Computed values

r2SCAN gives the (100) facet of B27 TiSi (terminated by Ti over Si) a work function of 2.89 eV.
r2SCAN predicts that the (14-50) facet of KSr6 (space group R-3, no. 148) has a work function of 2.55 eV.
r2SCAN gives the (101) surface of Sc2Pt (space group Pnma) (ending in Pt over Sc) a work function of 3.50 eV.
r²SCAN+rVV10 predicts that the (11-20) facet of WRuNiSi3 (space group R3m, no. 160) (film thickness 5.8 Å) has a work function of 4.72 eV.
OFR2 gives the (010) surface of IrAg2Zn8 (space group Immm) (10.1 Å film) a work function of 4.36 eV.
r2SCAN predicts that the (10-11) facet of Ca2Zn6Ga (space group P-3m1, no. 164) (terminated by Ca over Zn) has a work function of 2.67 eV.
r2SCAN gives the (010) facet of orthorhombic GdTiO3 (terminated by O over Ti) a work function of 2.76 eV.
r2SCAN gives the (132) facet of Y2Zn5Si (space group Cmcm, no. 63) a work function of 3.93 eV.